Computed values

According to r2SCAN, tetragonal Li2BeGeS4 (I-4) has a conventional cell volume (Z = 2) of 294.7 Å³ and a volume per atom of 18.42 Å³. According to r2SCAN, orthorhombic TaW5Si2 (Pmma) has a unit cell volume (Z = 2) of 243.8 Å³. According to r2SCAN, tetragonal LiAlSiO4 (I-4) has a volume of the unit cell (Z = 2) of 159.7 Å³ and a volume per atom of 11.41 Å³. According to N12, monoclinic Si2SeS2 (Cc) has a volume of the unit cell (20 atoms) of 564.8 Å³ and a volume per atom of 28.24 Å³. At the r2SCAN level, tetragonal La4Pd2Zn2BC (I4/mmm) shows a cell volume V (20 atoms) of 466.9 Å³. At the SevenNet-0 (machine-learned potential) level, orthorhombic Hf2Ti2Cd2AlGa (Pmm2) shows a unit cell volume of 296.8 Å³ and a number of atoms in the cell of 16. At the rSCAN level, Heusler MnNi2Sb (Fm-3m) shows a unit cell volume (16 atoms) of 218.2 Å³. According to PBEsol, YIn4N5 (I4/mmm) has a unit cell volume of 259.1 Å³, a number of atoms in the cell of 20 and a volume per atom of 12.96 Å³. At the PBEsol level, tetragonal Ba3CaMg4P4H4 (I4mm) shows a unit-cell volume (32 atoms) of 645.6 Å³. At the MEAM (force field) level, MnFe3 (P2/m) shows a volume of the unit cell of 47.42 Å³ and a number of formula units Z of 1. At the r2SCAN level, tetragonal Pt8Zr (I4/mmm) shows a volume of the conventional unit cell of 283.7 Å³ and a number of formula units Z of 2. According to r2SCAN, trigonal AgScS2 (P3m1) has a volume of the conventional unit cell of 83.52 Å³, a number of formula units Z of 1 and a volume per atom of 20.88 Å³. According to HSE06, trigonal Mg3Se2Te (P3m1) has a cell volume of 171.5 Å³ and a number of formula units Z of 1. At the rev-vdW-DF2 level, titanium tin carbide MAX phase shows a unit-cell volume of 118.3 Å³, a number of formula units Z of 2 and a volume per atom of 14.79 Å³. At the r2SCAN level, Ti2NbO (Cmmm) shows a unit cell volume (8 atoms) of 109.8 Å³ and a volume per atom of 13.72 Å³. According to HSE06, tetragonal HfTaIn4 (P4/mmm) has a volume of the conventional unit cell (Z = 1) of 134.1 Å³. At the MACE-MPA-0 (machine-learned potential) level, tetragonal Ag6SnSO8 (I41/amd) shows a conventional cell volume (64 atoms) of 979.7 Å³. According to r2SCAN, monoclinic CaPbLa2O6 (P21/c) has a unit cell volume (Z = 2) of 300.4 Å³ and a volume per atom of 15.02 Å³. According to r2SCAN, trigonal MgCd2Bi2 (P-3m1) has a cell volume (Z = 1) of 142.6 Å³. At the PET-OMat-S (machine-learned potential) level, triclinic Ga2ScIn3N6 (P1) shows a volume of the unit cell of 171.9 Å³ and a number of atoms in the cell of 12. According to LDA, rhombohedral RbK2LaBr6 (R3) has a cell volume (hexagonal axes, Z = 3) of 1121 Å³. At the PBE level, monoclinic Sr3Si2As4 (C2/c) shows a volume of the unit cell of 990.0 Å³ and a number of formula units Z of 4. According to SevenNet-l3i5 (machine-learned potential), tetragonal VTaO4 (P-4m2) has a cell volume (Z = 1) of 61.16 Å³ and a volume per atom of 10.19 Å³. According to revPBE, VOCl (Pmmn) (remark: it relaxed far from the starting structure) has a cell volume V of 131.0 Å³, a number of atoms in the cell of 6 and a volume per atom of 21.84 Å³. At the PET-MAD-S 1.6 (machine-learned potential) level, WVGeSi3 (Cm) shows a cell volume (Z = 2) of 160.1 Å³ and a volume per atom of 13.34 Å³. According to BEEF-vdW, trigonal Ba3P2 (barium phosphide) (P-3m1) has a unit cell volume of 182.0 Å³ and a number of atoms in the cell of 5. According to MACE-MPA-0 (machine-learned potential), Pt5Li (C2/m) has a cell volume V (Z = 2) of 180.6 Å³. According to MACE-MPA-0 (machine-learned potential), tetragonal Ru3Mo3Ni2 (P4mm) has a unit cell volume of 110.8 Å³, a number of formula units Z of 1 and a volume per atom of 13.84 Å³. According to PBEsol, zinc-blende boron phosphide has a unit cell volume (Z = 4) of 92.41 Å³. According to r2SCAN, orthorhombic Sc2Pt4GaAl (Amm2) has a cell volume V (16 atoms) of 264.0 Å³. At the PBE level, orthorhombic CoPt2Ni (Pmmm) shows a conventional cell volume of 53.75 Å³ and a number of formula units Z of 1. According to r2SCAN, monoclinic Ag2SiO3 (silver metasilicate) (P21/c) has a cell volume of 975.6 Å³ and a number of formula units Z of 12.